DFT results

According to rev-vdW-DF2, hexagonal Se2Te2VW (P-6m2) has a density of 7.892 g/cm³, a mean distance to the nearest neighbour of 2.621 Å, a lattice constant a of 3.410 Å, a lattice constant c of 13.54 Å and a mean distance from the W site to its 6 nearest neighbours of 2.568 Å.
At the LDA level, orthorhombic BaBiIn2 (Cmcm) shows a density of 7.90 g/cm³, an energy above competing phases of 33 meV/atom and a states at Fermi level of 0.44 per eV per atom.